r2SCAN run on crystalline MoScN2 on amorphous HfO2 (remark: a learned potential made the glass; this method failed its lab check) finished: Φ_m,eff = 3.649 eV
r2SCAN run on crystalline MoC/a-Al2O3, interfacial oxygen 4.5 nm⁻² (remark: a learned potential made the glass; this method failed its lab check) finished: Φ_m,eff = 4.484 eV
r2SCAN run on CrMn/a-SiO2 (remark: a learned potential made the glass) finished: Φ_m,eff = 4.163 eV, Φ_m,vac (separated metal slab) = 4.201 eV
r2SCAN run on largely disordered RhTi on amorphous ZrO2 (remark: a learned potential made the glass; this method failed its lab check) finished: Φ_m,eff = 3.701 eV
r2SCAN run on crystalline Ta3YN4/a-Al2O3, interfacial oxygen 7 nm⁻² (remark: a learned potential made the glass; this method failed its lab check) finished: Φ_m,eff = 4.768 eV
r2SCAN run on crystalline Ir3Os/a-ZrO2 (remark: a learned potential made the glass; this method failed its lab check) finished: Φ_m,eff = 4.963 eV
r2SCAN run on crystalline Ni on amorphous Al2O3 with 7 O/nm² between them (remark: a learned potential made the glass; this method failed its lab check) finished: Φ_m,eff = 6.312 eV
r2SCAN run on W3Ru on amorphous SiO2 (remark: a learned potential made the glass) finished: Φ_m,eff = 4.246 eV, Φ_m,vac (separated metal slab) = 4.359 eV
r2SCAN run on crystalline Ti3HfC4/a-ZrO2 (remark: a learned potential made the glass; this method failed its lab check) finished: Φ_m,eff = 4.573 eV
r2SCAN run on largely disordered CrZr on amorphous Al2O3 with 7 O/nm² between them (remark: a learned potential made the glass; this method failed its lab check) finished: Φ_m,eff = 3.609 eV